SevenNet-0 (machine-learned potential) run on monoclinic LiO2Y finished: unit-cell volume = 213.9 Å³, number of atoms in the cell = 16
PBEsol run on BInSi (P63/mmc, No. 194) finished: unit-cell volume (6 atoms) = 99.02 Å³
PET-OMAD-S (machine-learned potential) run on AsGa3PSb (P3m1, No. 156) finished: volume of the unit cell = 141.6 Å³, number of atoms in the cell = 6, volume per atom = 23.61 Å³
r2SCAN+rVV10 run on Cu2ZnSiTeSe3 (Cm) finished: unit-cell volume = 353.8 Å³, number of formula units Z = 2
PBEsol run on Ga4Te (I4/m, No. 87) finished: unit cell volume (10 atoms) = 206.6 Å³
r2SCAN+rVV10 run on AsIn4NP2 (Pm, No. 6) finished: unit cell volume = 185.4 Å³, number of atoms in the cell = 8, volume per atom = 23.17 Å³
PBE run on SiSn (P63/mmc, No. 194) finished: unit-cell volume = 91.75 Å³, number of atoms in the cell = 4
PBEsol run on CoTa5 (P2/m, No. 10) finished: volume of the unit cell = 98.42 Å³, number of formula units Z = 1